formula, space group, method, nearest neighbours (Se–Se) [Å], nearest neighbours (Np–Br) [Å]
NpSe₄Br₆, P-1, r²SCAN+rVV10, 2.32, 2.73